Simulation summary

## Cu6SnWSe8 in F-43m, aluminum substituting for tin (Al_{Sn}), optimal growth conditions for forming the defect
r²SCAN with HSE06 band edges results
formation energy at the VBM for charge state 0: 0.27 eV
formation energy at the VBM for charge state -1: 0.41 eV

## C8H10Br3Cu2NO2 in P-1
r²SCAN+rVV10 results
volume per atom: 12.0 Å3/atom

## Ti6InSb in Pm-3
r2SCAN results
electronic density of states at the Fermi level N(EF): 0.67 per eV per atom

## C24H44N2O4 in P-1
HSE06 results
calculated smallest valence-to-conduction band separation at the same k-point: 4.79 eV
calculated Eg^SOC: 4.77 eV